First-principles data

B5C2 [Aea2]
functional: HSE06 hybrid DFT
computed lowest direct bandgap: 4.18 eV

α-copper(I) azide
functional: r2SCAN0
computed lowest direct bandgap: 3.73 eV
measured: band gap = 4.17 eV